First-principles data

formula & space group & method & result \\
\hline
Hf6CoRu5 & Immm & DFT (r2SCAN) & magnitude of the Co spin magnetic moment with spin-orbit coupling 1.52 Bohr magnetons \\
Mn2PuO6 & Pnnm & r²SCAN+U & magnitude of the Mn spin magnetic moment with spin-orbit coupling 3.37 Bohr magnetons; magnitude of the Pu spin magnetic moment with spin-orbit coupling 1.89 Bohr magnetons; total spin magnetization with SOC 9.89 μB per formula unit \\
NiMnTeS & R3m & r²SCAN+rVV10 & magnitude of the Ni spin magnetic moment with spin-orbit coupling 0.47 Bohr magnetons; magnitude of the Mn spin magnetic moment with spin-orbit coupling 3.93 Bohr magnetons \\
Rb2HgAuI6 & C2/m & r²SCAN+rVV10 & magnitude of the Au spin magnetic moment with spin-orbit coupling 0.20 Bohr magnetons \\
K2Ag2PuTe4 & C2/m & r²SCAN+rVV10 & magnitude of the Pu spin magnetic moment with spin-orbit coupling 4.45 Bohr magnetons \\
PdCrSnO6 & P42nm & DFT (r2SCAN) & magnitude of the Cr spin magnetic moment with spin-orbit coupling 1.69 Bohr magnetons \\